Calculated properties

intermetallic Co3Ir in No. 221 | r²SCAN | distance between nearest cobalt atoms 2.57 Å | dNN(Co–Ir) 2.57 Å
K3PmBi2Se6 in C2/m | r²SCAN+rVV10 | electric field gradient (EFG) Vzz at bismuth nuclei -2.32 ×10²¹ V/m² | Bi quadrupolar asymmetry parameter ηQ 0.01 | Bi NQCC (absolute value) 23.7 MHz | highest pure quadrupole resonance frequency of bismuth 3.95 MHz
Mg2Cd3S4Te in R3m, (11-20) surface, 4.2 Å film | HSE06 | calculated minimum direct energy gap 3.281 eV
rubidium potassium tin iodide (Rb3K3SnI8) in No. 166, Sn-119 Mossbauer data | r²SCAN+rVV10 | isomeric shift of Sn referred to CaSnO3 or SnO2 4.07 mm/s | electric quadrupole splitting at the tin nucleus -0.02 mm/s | electric field gradient (EFG) Vzz at tin nuclei 0.20 ×10²¹ V/m² | Sn quadrupolar asymmetry parameter ηQ 0.00
Sr2GeBr6 in No. 14 | r²SCAN+rVV10 | average volume per atom 30.4 A^3/atom
Ag2SnTeSe2 in Cmc21 | a fit to the RPA's screening (on r²SCAN's bands) | inverse range of the dielectric screening 1.16 Å⁻¹
silver tantalum oxide (Ag2Ta4O11) in No. 167, F_O, Wyckoff position 36f (0.03, 0.28, 0.53), chemical potentials set by the host's decomposition products | r²SCAN with HSE06 band edges (remark: further charges may be stable) | defect formation energy with EF halfway between the VBM and CBM 0.54 eV
Ti-terminated Ti5Si3(0001) covered by W(110) | r²SCAN+rVV10 | reversible work per unit area to separate the interface into two free surfaces 3.73 J/m² | min(W_sep, 2γ_metal) 3.73 J/m² | θc 93 deg | interfacial spacing d 1.83 Å
lanthanum rhodium oxide (La3RhO6) in No. 148 | r²SCAN+SOC (remark: The undoped crystal's own electrons and holes change the coefficient by 10 μV/K or more up to 10¹⁸ per cm³ at 900 K, and the second set's often at heavier doping and lower temperature too. Those values hang on the gap, and on giving electrons and holes the same relaxation time. r2SCAN usually makes a gap too narrow. HSE06 gives these bands a gap of 3.23 eV; The holes are so heavy that they may hop rather than move in bands, which the calculation assumes) | ratio of electrical conductivity to relaxation time at 900 K without doping 0.00014 ×10¹⁸ per Ω m s
CoMn2FeN4 in I-4 | r²SCAN | single-crystal elastic constant C11 221 GPa | single-crystal elastic constant C12 148 GPa | single-crystal elastic constant C13 140 GPa | single-crystal elastic constant C33 214 GPa | single-crystal elastic constant C44 74.6 GPa | single-crystal elastic constant C66 70.0 GPa
lithium calcium titanium oxide (Li2CaTiO4) in No. 152 | r²SCAN | shear modulus G 39 GPa | Young's modulus E 98 GPa
intermetallic ZrPd in No. 129 | PBEsol+SOC | average volume per atom 18.1 A^3/atom
cadmium mercury sulfide (Cd2HgS3) in No. 44 | HSE06 | calculated band gap Eg 1.51 eV
intermetallic NiHg4 in No. 229, p-type transport | r²SCAN+SOC (remark: The undoped crystal's own electrons and holes change the coefficient by 10 μV/K or more up to 10²¹ per cm³ at 300 K, up to 10²¹ at 600 K and up to 10²¹ at 900 K, and the second set's often at heavier doping and lower temperature too. Those values hang on the overlap, and on giving electrons and holes the same relaxation time) | thermopower at 300 K for a doping level of 1e+18 cm⁻³ 2 uV/K | thermopower at 300 K for a doping level of 1e+19 cm⁻³ 2 uV/K | thermopower at 300 K for a doping level of 1e+20 cm⁻³ 2 uV/K | thermopower at 300 K for a doping level of 1e+21 cm⁻³ 0 uV/K
titanium zirconium molybdenum nitride (TiZr2MoN4) in No. 156, at the lattice parameters of TiNb2MoN4 | MS-B86bl | DOS within ~0.2 eV of EF 0.487 states/eV per atom | spin polarisation of the electronic states near the Fermi level 3.51 % | highest spin moment of any atom 0.482 μ_B
lithium tantalum oxide (Li2TaO3) in No. 71 | r²SCAN | reflectance at 450 nm 28 % | reflectance at 550 nm 35 % | reflectance at 633 nm 35 % | reflectance at 650 nm 35 %